Calculated properties

- Na3P3O6N3H3·H2O in C2, No. 5: r2SCAN meta-GGA hole effective mass m_h* at 14° from the (001) normal 12 m0, m*_h,b 24 m0
- EuCm3(PO4)4 in Cm, No. 8: r2SCAN meta-GGA effective hole mass 11° away from the [101] direction 11 m0, effective hole mass 11° away from the [10−1] direction 36 m0
- InSI in P21/c: r²SCAN+rVV10 effective hole mass 8° away from the [10−1] direction 1.1 m0, m*_h,b 2.1 m0, effective hole mass 6° away from the [101] direction 3.8 m0
- Li2Te2O5 in P21/c: r²SCAN+rVV10 effective mass of holes at 5° to the c-axis 2.8 m0, m*_h,b 5.5 m0, effective mass of holes at 5° to the bc-plane normal 29 m0
- BaLi3N3Tc in R-3, No. 148: r2SCAN meta-GGA basal-plane hole effective mass 1.2 m0, m_h* along c 5.6 m0
- CuNi2O8P2 in P21/c, No. 14: r²SCAN+U m*_h,b 3.0 m0, hole effective mass m_h* at 26° from the (001) normal 5.1 m0, m_h* (26° from a) 19 m0
- C2H9AgN2O2 in P21/c, No. 14: r²SCAN+rVV10 m_h* along c 0.48 m0, effective mass of holes normal to the (100) plane 14 m0
- CdPb2S3 in Imm2, No. 44: r²SCAN+rVV10 a-axis hole effective mass 0.31 m0, m_h* along c 0.40 m0, m*_h,b 0.91 m0